First-principles data

Y2Ni3RhSi4 [P-4m2] by DFT-r2SCAN -> energy above the convex hull 9 meV per atom, cohesive energy Ec 5.58 eV atom⁻¹, total DOS at the Fermi energy 0.45 per eV per atom, bare Sommerfeld coefficient 10.6 mJ/(mol K²), mass density 6.31 g/cc
β-NiB₄O₇ by r²SCAN+U -> S_vib(50 K) 1 J/(mol K), S_vib(100 K) 12 J/(mol K), S_vib(200 K) 52 J/(mol K), S_vib(298 K) 100 J/(mol K), S_vib(600 K) 236 J/(mol K), S_vib(1000 K) 368 J/(mol K)
Hf₀.₇₇Si₀.₂₃O₁.₃₃₃N₀.₄₄₄ glass by r²SCAN+rVV10 (remark: a learned potential made the glass) -> vibrational entropy at room temperature 2.26 k_B per atom, energy of zero-point motion 76.4 meV per atom
tetragonal tantalum titanium carbide Ta₂TiC₃ [I4/mmm] by DFT-PBEsol -> lowest optical-branch frequency at the BZ center (negative for an imaginary mode) 141.3 cm-1, mean coefficient of linear thermal expansion at room temperature 5.183 ppm/K, average Grüneisen parameter at room temperature 1.760, Cp (300 K) 109.50 J/(mol K), 298.15 K entropy 109.38 J/(mol K)
tetragonal La-Lu-Pd compound La₃Lu₅Pd₄ [P4/mmm], element: La, at: X by a learned potential, harmonic, at constant volume, without any electrons' part, on a structure that the potential relaxed and DFT didn't -> harmonic heat capacity at 298 K by a learned potential 295 J/(mol K)
hexagonal yttrium iron aluminum silicide Y₃FeAl₃Si₂ [P-62m] by PBEsol, quasi-harmonic to first order, at constant pressure, with the electrons' part, if any -> Cp at room temperature (PBEsol) 208.8 J/(mol K)
(100)-oriented tetragonal lanthanum copper cobalt phosphide LaCuCoP₂ surface [I-4m2], 5.9 Å film by PBEsol+DMFT -> Sommerfeld parameter γ 11.675 mJ/(mol K²)
tetragonal Ti-Ag-Al compound Ti₂AgAl₈ [P4/mmm] by PBEsol+DMFT -> Sommerfeld parameter γ 11.13 mJ/(mol K²)
rock-salt titanium monocarbide (TiC) [Fm-3m] by PBEsol+DMFT -> Sommerfeld parameter γ 0.666 mJ/(mol K²) [experimental value: Sommerfeld coefficient = 0.51 mJ/(mol K²) (B1 (NaCl type))]
B1 hafnium mononitride (HfN) by r²SCAN, harmonic -> vibrational contribution to the entropy at 298 K using the r²SCAN functional 46.4 J/(mol K), highest optical phonon frequency at the Gamma point calculated with r2SCAN without LO/TO splitting 492 cm-1, r²SCAN minimum phonon frequency (negative if imaginary, otherwise set to 0) 0 cm-1, lowest zone-center optical phonon frequency from r2SCAN (imaginary modes shown as negative) 492 cm-1, avg. phonon freq. (DFT, r2SCAN) 313 cm-1, r2SCAN ZPE 58.2 meV per atom [experimental value: standard entropy = 45 J/(mol K) (298 K)]
La3Ni2Cu2Ge2Si2 [Immm] by DFT-r2SCAN -> energy above the convex hull 59 meV per atom, cohesive energy Ec 4.88 eV atom⁻¹, total DOS at the Fermi energy 0.53 per eV per atom, bare Sommerfeld coefficient 13.8 mJ/(mol K²), mass density 6.73 g/cc
tetragonal vanadium monoarsenide (VAs) [I4₁md] by DFT-r2SCAN -> energy above the convex hull 121 meV per atom, cohesive energy Ec 4.31 eV atom⁻¹, total DOS at the Fermi energy 0.19 per eV per atom, bare Sommerfeld coefficient 0.92 mJ/(mol K²), mass density 6.87 g/cc [experimental value: VAs (Pnma): density = 6.28 g/cm³]
Ni3Te4 [C2/m], on the lattice of Sn3Te4 by PBEsol+DMFT -> Sommerfeld parameter γ 16.338 mJ/(mol K²)
triclinic barium cobalt rhodium oxide BaCoRhO₆ [P1] by r²SCAN+U -> S_vib(50 K) 18.0 J/(mol K), S_vib(100 K) 52.2 J/(mol K), S_vib(200 K) 121.5 J/(mol K), S_vib(298 K) 181.8 J/(mol K), S_vib(600 K) 315.0 J/(mol K), S_vib(1000 K) 424.8 J/(mol K)
orthorhombic Hf₂ZrIrAu₂Ga₃ [Amm2] by DFT-r2SCAN -> energy above the convex hull 17 meV per atom, cohesive energy Ec 5.26 eV atom⁻¹, total DOS at the Fermi energy 0.35 per eV per atom, bare Sommerfeld coefficient 7.47 mJ/(mol K²), mass density 12.86 g/cc, formation enthalpy with spin-orbit coupling -0.748 eV atom⁻¹
triclinic Co₄Sb₄TeS₃ [P1] by PBEsol+DMFT -> Sommerfeld parameter γ 5.95 mJ/(mol K²)
orthorhombic Sr-Mg-Ag-Ga compound SrMgAgGa₂ [Imm2] by DFT-r2SCAN -> energy above the convex hull 69 meV per atom, cohesive energy Ec 2.79 eV atom⁻¹, total DOS at the Fermi energy 0.42 per eV per atom, bare Sommerfeld coefficient 4.95 mJ/(mol K²), mass density 5.31 g/cc
(110)-oriented Heusler ZrNi₂In surface, 4.4 Å film by PBEsol+DMFT -> Sommerfeld parameter γ 16.788 mJ/(mol K²)
tetragonal LaPdGeSi₂ [I4mm] by DFT-r2SCAN -> energy above the convex hull 37 meV per atom, cohesive energy Ec 4.95 eV atom⁻¹, total DOS at the Fermi energy 0.23 per eV per atom, bare Sommerfeld coefficient 2.65 mJ/(mol K²), mass density 6.51 g/cc
orthorhombic BaSrCo₂Ga₂Sn₄ [Amm2], on the lattice of BaSrPt2Ga2Sn4 by PBEsol+DMFT -> Sommerfeld parameter γ 23.18 mJ/(mol K²)
Na2BaAl4Si4O16 [Iba2] by DFT-r2SCAN -> Cv(50 K) 65 J/(mol K), Cv(100 K) 178 J/(mol K), Cv(200 K) 340 J/(mol K), Cv(298 K) 443 J/(mol K), Cv(600 K) 586 J/(mol K), Cv(1000 K) 637 J/(mol K)
V2NiPt9 [P4/mmm] by DFT-r2SCAN -> energy above the convex hull 0.0 meV per atom, cohesive energy Ec 5.82 eV atom⁻¹, total DOS at the Fermi energy 0.92 per eV per atom, bare Sommerfeld coefficient 25.9 mJ/(mol K²), mass density 18.16 g/cc, formation enthalpy with spin-orbit coupling -0.383 eV atom⁻¹
ZrTi5C6 [C2/m] by DFT-r2SCAN -> energy above the convex hull 45 meV per atom, cohesive energy Ec 7.17 eV atom⁻¹, total DOS at the Fermi energy 0.13 per eV per atom, bare Sommerfeld coefficient 3.7 mJ/(mol K²), mass density 5.23 g/cc
Sr6Si2ON [Fm-3m] by r²SCAN+rVV10 -> energy above the convex hull 64 meV per atom, cohesive energy Ec 3.96 eV atom⁻¹, total DOS at the Fermi energy 0.55 per eV per atom, bare Sommerfeld coefficient 12.9 mJ/(mol K²), mass density 3.91 g/cc
orthorhombic yttrium rhodium carbide YRhC₂ [Amm2], +1% uniaxial strain along [010] by PBEsol+DMFT -> Sommerfeld parameter γ 1.868 mJ/(mol K²)
orthorhombic zirconium copper carbide Zr₃CuC [Cmcm] by DFT-r2SCAN -> energy above the convex hull 0.0 meV per atom, cohesive energy Ec 6.24 eV atom⁻¹, total DOS at the Fermi energy 0.49 per eV per atom, bare Sommerfeld coefficient 5.80 mJ/(mol K²), mass density 6.75 g/cc
tetragonal barium neodymium manganese oxide Ba₅Nd₈Mn₄O₂₁ [I4/m] by r²SCAN+U -> S_vib(50 K) 103 J/(mol K), S_vib(100 K) 315 J/(mol K), S_vib(200 K) 711 J/(mol K), S_vib(298 K) 1015 J/(mol K), S_vib(600 K) 1626 J/(mol K), S_vib(1000 K) 2098 J/(mol K)
triclinic SrV₂(P₂O₇)₂ [P-1] by r²SCAN+U -> Cv(50 K) 48 J/(mol K), Cv(100 K) 130 J/(mol K), Cv(200 K) 256 J/(mol K), Cv(298 K) 334 J/(mol K), Cv(600 K) 449 J/(mol K), Cv(1000 K) 494 J/(mol K)
LaFe8Si5 [I4/mcm] by DFT-r2SCAN -> energy above the convex hull 13 meV per atom, cohesive energy Ec 4.94 eV atom⁻¹, total DOS at the Fermi energy 0.53 per eV per atom, bare Sommerfeld coefficient 17.4 mJ/(mol K²), mass density 6.42 g/cc
monoclinic indium chromium chloride InCrCl₆ [C2] by r²SCAN+U+rVV10 -> S_vib(50 K) 30.4 J/(mol K), S_vib(100 K) 86.4 J/(mol K), S_vib(200 K) 184.0 J/(mol K), S_vib(298 K) 254.4 J/(mol K), S_vib(600 K) 388.0 J/(mol K), S_vib(1000 K) 488.0 J/(mol K)
tetragonal Sr-Cu-Zn-Al compound Sr₂Cu₃ZnAl₄ [P-4m2] by DFT-r2SCAN -> energy above the convex hull 83 meV per atom, cohesive energy Ec 3.35 eV atom⁻¹, total DOS at the Fermi energy 0.46 per eV per atom, bare Sommerfeld coefficient 10.8 mJ/(mol K²), mass density 4.59 g/cc
tetragonal Y-Zn compound Y₈Zn [I4/mmm] by DFT-r2SCAN -> energy above the convex hull 162 meV per atom, cohesive energy Ec 3.75 eV atom⁻¹, total DOS at the Fermi energy 1.10 per eV per atom, bare Sommerfeld coefficient 23.40 mJ/(mol K²), mass density 4.63 g/cc